At the PET-OMAD-S (machine-learned potential) level, MgInSb (space group R3m) shows a unit cell volume (hexagonal axes, Z = 6) of 482.9 Å³.
According to PET-OMat-S (machine-learned potential), Zr3B4 (space group Immm) has a cell volume V of 170.2 Å³ and a number of atoms in the cell of 14.
At the HSE level, TaCuSr2O6 (space group I4/m) shows a cell volume of 242.0 Å³ and a number of atoms in the cell of 20.
At the PET-OMat-S (machine-learned potential) level, Ti6BSb2 (space group P-62m) shows a unit cell volume (Z = 1) of 151.5 Å³.
At the r2SCAN+rVV10 level, In2ZnGeN4 (space group I-42m) shows a volume of the conventional unit cell (16 atoms) of 213.0 Å³.
According to PET-OMAD-S (machine-learned potential), LaCaAsSe (space group R3m) has a volume of the unit cell (hexagonal axes, Z = 3) of 330.4 Å³.
At the GGA-PBE level, Ga3AlSb4 (space group P3m1) shows a cell volume of 240.6 Å³ and a number of formula units Z of 1.
According to SevenNet-l3i5 (machine-learned potential), Ta6Te (space group C2/c) has a volume of the unit cell (Z = 4) of 561.8 Å³.